Simulation summary

r²SCAN predicts that CrSI in Pmmn, No. 59 has a bulk modulus of 22 GPa.
r²SCAN predicts that intermetallic Cr4Al in R-3m, No. 166 has a bulk modulus of 114 GPa.
r²SCAN predicts that LaPd2B2C in I4/mmm has a bulk modulus of 167 GPa.
r2SCAN+U gives MnV(PO4)2F2 in P-1, No. 2 a bulk modulus of 59 GPa.